First-principles data

PaLaCa2S6 (R3, #146) by r²SCAN+rVV10 → volume 26.7 Å³ per atom